Computed values

Ge5 Ni3 Sc2 (Cmc21); r2SCAN, harmonic, at constant volume; isochoric heat capacity at 298 K from r2SCAN harmonic lattice dynamics: 234 J/(mol K)
Ge8 Ru15 Ti9 (F-43m); r2SCAN, harmonic, at constant volume; isochoric heat capacity at 298 K from r2SCAN harmonic lattice dynamics: 733 J/(mol K)
H4 Ni1 Sc1 (Cmc21); r2SCAN, harmonic, at constant volume; isochoric heat capacity at 298 K from r2SCAN harmonic lattice dynamics: 69.6 J/(mol K)
Ir4 Sr1 Th1 (F-43m); r2SCAN, harmonic, at constant volume; isochoric heat capacity at 298 K from r2SCAN harmonic lattice dynamics: 145.8 J/(mol K)
B1 Li2 O3 Rb1 (Pnma); r2SCAN+rVV10, harmonic, at constant volume; isochoric heat capacity at 298 K from r2SCAN harmonic lattice dynamics: 118.3 J/(mol K)
Ge1 O4 Ti1 (Cmmm), element: Ti; r2SCAN, harmonic, at constant volume; isochoric heat capacity at 298 K from r2SCAN harmonic lattice dynamics: 106.2 J/(mol K)
ScHfN2 (P4/mmm), element: Hf; r2SCAN, harmonic, at constant volume; isochoric heat capacity at 298 K from r2SCAN harmonic lattice dynamics: 76.0 J/(mol K)
Al5 Au3 Sc2 (Cmc21), element: Al; r2SCAN, harmonic, at constant volume; isochoric heat capacity at 298 K from r2SCAN harmonic lattice dynamics: 229 J/(mol K)
zinc aluminum selenide (ZnAl2Se4) (I-4); r2SCAN, harmonic, at constant volume; isochoric heat capacity at 298 K from r2SCAN harmonic lattice dynamics: 158.9 J/(mol K)
Ir3 Ni2 Th1 (P6/mmm); r2SCAN, harmonic, at constant volume; isochoric heat capacity at 298 K from r2SCAN harmonic lattice dynamics: 142.2 J/(mol K)
palladium diarsenide (PdAs2) (Pnnm); r2SCAN, harmonic, at constant volume; isochoric heat capacity at 298 K from r2SCAN harmonic lattice dynamics: 69.9 J/(mol K)
Ba1 In2 Te4 (Cccm); r2SCAN, harmonic, at constant volume; isochoric heat capacity at 298 K from r2SCAN harmonic lattice dynamics: 170.8 J/(mol K)